First-principles data

* Sc3C [R-3m], (0001) surface plane, outermost layer half a plane of C, subsurface Sc: r2SCAN outward displacement of the outermost C atoms relative to the slab centre -2.80 Å
* beta-OsP4 [P-1], (111) surface, ending in P over P and Os: r2SCAN outward displacement of the outermost P atoms relative to the slab centre 0.04 Å
* Ta3Al2C [P4_132], (100) surface plane, outermost layer half a plane of TaC, subsurface Al: r2SCAN outward displacement of the outermost Ta atoms relative to the slab centre -0.28 Å, outward displacement of the outermost C atoms relative to the slab centre -0.71 Å
* HfTaN [P4/nmm], (100) surface plane, outermost layer HfTaN, subsurface HfTaN: r2SCAN outward displacement of the outermost N atoms relative to the slab centre -0.24 Å, outward displacement of the outermost Hf atoms relative to the slab centre -0.24 Å, outward displacement of the outermost Ta atoms relative to the slab centre 0.10 Å
* Sc5Pd4Si6 [Immm], (100) surface, ending in Sc5Pd4Si6 over Sc5Pd4Si6: r2SCAN outward displacement of the outermost Pd atoms relative to the slab centre -0.12 Å, outward displacement of the outermost Si atoms relative to the slab centre 0.06 Å
* Ti3CO3 [P2_1/m], (100) surface plane, outermost layer TiO2, subsurface Ti: r2SCAN outward displacement of the outermost Ti atoms relative to the slab centre -0.14 Å
* PuSbTe [P4/nmm], (101) surface plane, outermost layer Te, subsurface Sb: r²SCAN+rVV10 outward displacement of the outermost Te atoms relative to the slab centre 0.08 Å
* TmPd2Si2 [I4/mmm], (103) surface plane, outermost layer Pd, subsurface Si: r2SCAN outward displacement of the outermost Pd atoms relative to the slab centre -0.27 Å